Computed values

Y4Pd12In [Im-3m] was studied in r²SCAN (remark: metallic, and in good metals electrons carry most of the heat), where its B/G ratio equals 4.59, its speed of longitudinal sound waves equals 4.27 km/s, its transverse elastic wave velocity v_t equals 1.76 km/s, its average acoustic velocity equals 1.99 km/s, its characteristic Debye temperature Θ equals 226 K and its minimum lattice thermal conductivity κ_min equals 0.63 W/mK.
the copper magnesium oxide Cu2MgO4 [No. 63] was studied in HSE06, where its calculated electronic band gap equals 1.7 eV.
Sr2CaAlO4F [Fmmm] (at 300 K) was studied in r²SCAN, where its cubic force at classical thermal amplitudes (% of harmonic) equals 15, its percent of heat-carrying phonon scattering due to four-phonon processes equals 18 and its tunnelling contribution as a percentage of thermal conductivity equals 26.
Within r²SCAN, the calcium lead uranium oxide CaPb2UO6 [No. 14] is found to have a volume per atom of 16 Å3/atom.
Within r2SCAN+rVV10, the cesium copper neptunium selenide Cs2Cu2NpSe4 [No. 12] is found to have an E_above_hull of 0.0 meV/atom, an atomization energy per atom of 4.06 eV/atom and a calculated density of 6.38 g/cc.
the Sc-Hf-Au compound ScHfAu [No. 12] was studied in r²SCAN, where its ρ × λ (worst axis) equals 34.5 ×10⁻¹⁶ Ω m².
Within PBEsol, the Ta-Co-Al compound TaCo2Al [No. 123] is found to have a softest optical mode frequency at q = 0 (negative if unstable) of 144.9 1/cm.
the barium ruthenium phosphide BaRu4P3 [No. 123] was studied in r²SCAN, where its net magnetization equals 0.0 μ_B/atom.
The (010) surface plane of zirconium tetrafluoride [No. 14] (terminated by 2 F, with ZrF beneath, from the bulk band edges) was studied in HSE06, where its surface electron affinity equals 4.6 eV.
TiNi4Au [F-43m] was studied in r²SCAN, where its shear modulus equals 97.7 GPa, its Young's modulus (Y) equals 254 GPa, its negative ratio of transverse to axial strain equals 0.30, its calculated density equals 10.8 g/cc, its bulk modulus equals 210 GPa and its universal anisotropy equals 0.06.
Within r²SCAN, the rubidium aluminum molybdenum oxide Rb5AlMo4O16 [No. 1] is found to have a mean Bader effective charge Q_B of Rb of 0.89 e, a mean Bader effective charge Q_B of Al of 2.58 e, a mean Bader effective charge Q_B of Mo of 2.69 e and a mean Bader effective charge Q_B of O of -1.11 e.
MgTiNi2Sb2 [I-42d] was studied in r²SCAN, where its ΔE_f equals -0.6 eV/atom.
Sc2H2FBr3 [No. 156] was studied in r2SCAN+D3(BJ) (remark: without LO-TO splitting), where its highest-frequency Γ mode without LO–TO splitting equals 1255 1/cm.
Within r2SCAN+rVV10, palladium disulfide [No. 12] is found to have an elastic stiffness C46 of -2.0 GPa.
Mobile holes (h⁺) in strontium platinum oxide Sr2PtO3 [No. 71] was studied in r2SCAN+SOC (remark: The undoped crystal's own electrons and holes change the coefficient by 10 μV/K or more up to 10¹⁹ per cm³ at 600 K and up to 10²⁰ at 900 K, and the second set's often at heavier doping and lower temperature too. Those values, of which some even have their sign reversed, hang on the gap, and on giving electrons and holes the same relaxation time. r2SCAN usually makes a gap too narrow. HSE06 gives these bands a gap of 1.98 eV), where its 300 K Seebeck coefficient when doped to 1e+18 carriers per cubic centimeter equals 731 μV K⁻¹, its 300 K Seebeck coefficient when doped to 1e+19 carriers per cubic centimeter equals 533 μV K⁻¹, its 300 K Seebeck coefficient when doped to 1e+20 carriers per cubic centimeter equals 335 μV K⁻¹ and its 300 K Seebeck coefficient when doped to 1e+21 carriers per cubic centimeter equals 138 μV K⁻¹.
Sc4AuGeC [No. 63] was studied in r²SCAN, where its lightness in the CIE L*a*b* color space equals 76, its a* (CIELAB colour) equals -5, its colour coordinate b* equals 6 and its C*_ab equals 8.